First-principles data

formula & space group & functional & square root of the mean-square Fermi velocity [×10⁶ m/s] & logarithmic average phonon frequency ω_log [meV] & λ-weighted rms phonon frequency √⟨ω²⟩ [meV] & EPC constant λ × second moment of the phonon energy ⟨ω²⟩ [meV²] & phonon energy at which the cumulative electron-phonon coupling λ(ω) reaches half its total [meV] & phonon cutoff energy [meV] \\
\hline
WPt & Pmma & PBEsol+SOC & 0.43 & 17 & 18 & 130 & 17 & 25 \\
L12 ScRh3 & - & r²SCAN & 0.46 & 18 & 19 & 160 & 18 & 30 \\